DFT results

We ran HISS on Na2SnGeCl6 in R3, No. 146 and found that its conventional cell volume (hexagonal axes) is 934.4 Å³ and its number of formula units Z is 3.
We ran r2SCAN on TmCuGe in P63mc and found that its cell volume (6 atoms) is 107.8 Å³ and its volume per atom is 17.97 Å³.
When Fe4(OH)3Br5 in P1 is calculated with r2SCAN, the conventional cell volume is 263.4 Å³ and the number of formula units Z is 1.
We ran r2SCAN on Zr2AgAl in I4/mmm, No. 139 and found that its conventional cell volume is 156.6 Å³ and its number of formula units Z is 2.
We ran r2SCAN+rVV10 on orthorhombic palladium diselenide and found that its unit cell volume is 262.4 Å³ and its number of formula units Z is 4.
We ran r2SCAN on Zr2NiGa2 in C2/m, No. 12 and found that its unit-cell volume is 343.8 Å³ and its number of formula units Z is 4.
We ran r2SCAN on ThBe2H2 in P-3m1, No. 164 and found that its unit cell volume (5 atoms) is 56.80 Å³ and its volume per atom is 11.36 Å³.
When La2Cr2C3 in C2/m is calculated with r2SCAN, the volume of the conventional unit cell (14 atoms) is 207.0 Å³.
We ran r2SCAN on GdAuAl2 in Cmcm, No. 63 and found that its conventional cell volume is 313.4 Å³ and its number of atoms in the cell is 16.
When GeF2·H2O in P2_1, No. 4 is calculated with r2SCAN+D4, the cell volume V is 134.8 Å³ and the number of formula units Z is 2.
When silver(I) bromide in P4/nmm, No. 129 is calculated with HSE06+D3, the unit cell volume (Z = 2) is 93.68 Å³ and the volume per atom is 23.42 Å³.
When anhydrite (calcium sulphate) in Cmcm, No. 63 is calculated with r2SCAN, the unit cell volume is 304.6 Å³, the number of atoms in the cell is 24 and the volume per atom is 12.69 Å³.